Calculated properties

DFT-PBEsol predicts that Co3RhSi8 (Pm-3m) has a cell volume (12 atoms) of 156.7 Å³. r²SCAN+U predicts that orthorhombic PbMnO4B (Pnma) has a volume of the conventional unit cell (Z = 4) of 349.7 Å³. MACE-MPA-0 (machine-learned potential) predicts that BaSeO (Cc) (remark: doubtful: it relaxed to a cell whose proportions differ from the given one's by over 8%) has a volume of the conventional unit cell of 317.7 Å³ and a number of formula units Z of 4. r²SCAN+U predicts that triclinic MoCu7Lu24O48 (P1) has a unit cell volume of 984.8 Å³ and a number of atoms in the cell of 80. DFT (LDA) predicts that hexagonal Al2MgB6 (P6/mmm) has a conventional cell volume of 76.28 Å³ and a number of atoms in the cell of 9. DFT-r2SCAN predicts that trigonal TiZrHf2N4 (P3m1) has a unit cell volume of 89.78 Å³ and a number of formula units Z of 1. rev-vdW-DF2 gives rhombohedral PbSiCSn (R3m) a volume of the conventional unit cell (hexagonal axes, Z = 6) of 500.9 Å³. SevenNet-l3i5 (machine-learned potential) predicts that LaCu2In (Fm-3m) has a volume of the unit cell of 326.5 Å³, a number of atoms in the cell of 16 and a volume per atom of 20.41 Å³. PET-OMat-S (machine-learned potential) gives orthorhombic NiB (Cmcm) a unit cell volume (8 atoms) of 64.20 Å³. DFT-PBEsol predicts that ScIn2Al2N5 (Cm) has a unit-cell volume of 260.2 Å³ and a number of atoms in the cell of 20. DFT-r2SCAN gives triclinic TaLaSr2O6 (P1) a cell volume V (20 atoms) of 300.4 Å³ and a volume per atom of 15.02 Å³. DFT-PBE predicts that orthorhombic Hf2SnBaO6 (Pmm2) has a cell volume V (10 atoms) of 147.5 Å³. DFT-PBEsol gives orthorhombic CoIrRuTa (Pmmm) a volume of the conventional unit cell of 54.35 Å³ and a number of atoms in the cell of 4. DFT-r2SCAN predicts that rhombohedral CaKBr3 (R-3) has a unit cell volume (hexagonal axes) of 1088 Å³ and a number of atoms in the cell of 30. DFT-r2SCAN predicts that rhombohedral HfH (R-3m) has a unit cell volume (hexagonal axes) of 150.8 Å³, a number of formula units Z of 6 and a volume per atom of 12.57 Å³. DFT-r2SCAN predicts that trigonal W2InScO8 (P-3m1) has a volume of the conventional unit cell of 216.4 Å³ and a number of atoms in the cell of 12. SevenNet-0 (machine-learned potential) gives orthorhombic HfGeSi2O8 (Cmm2) a volume of the unit cell of 231.2 Å³, a number of formula units Z of 2 and a volume per atom of 9.634 Å³. DFT-PBEsol predicts that orthorhombic Al4NiRh2Ir (Amm2) has a volume of the unit cell of 207.2 Å³ and a number of formula units Z of 2. MACE-MPA-0 (machine-learned potential) gives trigonal SrAs2O6 (P-31m) a volume of the unit cell of 116.7 Å³, a number of atoms in the cell of 9 and a volume per atom of 12.96 Å³. HSE06+D3(BJ) gives Ti2SSe2Te (P3m1) a unit cell volume of 124.4 Å³ and a number of atoms in the cell of 6. r²SCAN+U gives tetragonal NbFeO4 (P-421m) a cell volume (Z = 2) of 133.6 Å³. DFT-r2SCAN predicts that omega-phase Nb has a unit cell volume of 55.14 Å³ and a number of atoms in the cell of 3. DFT (LDA) gives CsCl-type InRh (Pm-3m) a unit cell volume of 31.58 Å³, a number of formula units Z of 1 and a volume per atom of 15.79 Å³. DFT-HSE06 predicts that monoclinic MoKF4 (C2/c) has a conventional cell volume of 401.3 Å³ and a number of formula units Z of 4.